Simulation summary

Calculations on Tl2Cu3Br8 (C2/m, no. 12) with r2SCAN+U+rVV10 yield a states at the Fermi level per eV per atom of its element (Tl 6s) of 0.57, a states at the Fermi level per eV per atom of its element (Tl 6p) of 0.018, a states at the Fermi level per eV per atom of its element (Cu 3d) of 0.18 and a states at the Fermi level per eV per atom of its element (Br 4p) of 0.31.
Calculations on Fe2Pt (P-3m1) (at 20 GPa) with LDA yield a magnetic moment of 1.9 μB/atom.
Calculations on the Ga vacancy paired with Be at the Ga position in CuAu-type In0.5Ga0.5As (ordered alloy structure) with HSE06 (remark: Be_Ga–v_Ga(0) can rearrange into a lower defect; the host may rearrange around Be_Ga–v_Ga(0); Be_Ga–v_Ga can rearrange into a lower defect; v_Ga can rearrange into a lower defect) yield a binding energy (positive if they attract) (Fermi level at the valence band's top) of 0.28 eV and a binding energy (positive if they attract) (between neutral defects) of 0.28 eV.
Calculations on SrPbNb4O12 (P2/m, no. 10) with SevenNet-l3i5 (machine-learned potential) yield a formation energy of -2.5 eV/atom.
Calculations on Ba2YSe3 (C2/m, no. 12) with r2SCAN+rVV10 yield a rms displacement at 298 K (Ba, a) of 0.101 Å, a rms displacement at 298 K (Ba, b) of 0.100 Å, a rms displacement at 298 K (Ba, c) of 0.100 Å, a rms displacement at 298 K (Y, a) of 0.099 Å, a rms displacement at 298 K (Y, b) of 0.098 Å and a rms displacement at 298 K (Y, c) of 0.097 Å.
Calculations on C2/c Y2GeO5(10-1) on Ibam Ba2ZnAs2(010) with r2SCAN+rVV10 yield a work of separation of 1.08 J/m², a shortest distance across of 2.61 Å and an interface dipole of 1.08 eV.
Calculations on SrZnBi2 (I4/mmm, no. 139) with r2SCAN+rVV10 yield a states at the Fermi level per eV per atom of its element (Sr 4d) of 0.17, a states at the Fermi level per eV per atom of its element (Zn 3d) of 0.002, a states at the Fermi level per eV per atom of its element (Bi 6s) of 0.007 and a states at the Fermi level per eV per atom of its element (Bi 6p) of 0.19.
With GGA-PBEsol, we obtain for MnZn12 (Im-3, no. 204) a bulk modulus of 88 GPa.
Calculations on the (100) surface of CaYAgS3 (P21/m) (21.9 Å film) with r²SCAN yield a surface energy of 0.9 J/m2.
Calculations on LaGd(PO4)2 (I-4m2) with r²SCAN yield a magnetisation of 0.52 T.
With r2SCAN with HSE06 band edges, we obtain for the O vacancy in SrC2O2N2 (R3c, no. 161) (Wyckoff site 18b, x = 0.17, y = 0.42, z = 0.54, at equilibrium with the host's decomposition phases) (remark: further charges may be stable) a formation energy with Fermi level at valence band top (charge +2) of -0.63 eV, a formation energy with Fermi level at valence band top (charge +1) of -0.10 eV, a formation energy with Fermi level at valence band top (charge 0) of 1.98 eV, a formation energy with Fermi level at valence band top (charge -1) of 6.81 eV and a formation energy with Fermi level at valence band top (charge -2) of 11.87 eV.
Calculations on NiVSe2 (P21/c) with r2SCAN + spin-orbit coupling yield an orbital moments (spins along [1 0 −0.11], Ni) of 0.013 μB, an orbital moments (spins along [1 0 −0.11], V) of -0.017 μB, an orbital moments (spins along b, Ni) of 0.004 μB and an orbital moments (spins along b, V) of -0.011 μB.
Calculations on LiAcVN3 (Cmcm, no. 63) with r²SCAN yield an electron effective mass of 0.52 m_e.
With r2SCAN+rVV10 with HSE06 band edges, we obtain for a MgH2(101) [P42/mnm]/HfZrO4(101) [P-1] [baddeleyite (-101)] junction a valence offset (film less substrate) of 1.37 eV and a conduction offset (film less substrate) of 0.88 eV.
With r²SCAN, we obtain for V2MnPd9 (P4/mmm, no. 123) a states at the Fermi level per eV per atom of its element (V 3d) of 1.38, a states at the Fermi level per eV per atom of its element (Mn 3d) of 0.13 and a states at the Fermi level per eV per atom of its element (Pd 4d) of 0.53.
With GGA-PBEsol, we obtain for GaAg3 (Pm-3m) a density of states within about 0.2 eV of the Fermi level of 0.309 states/eV per atom.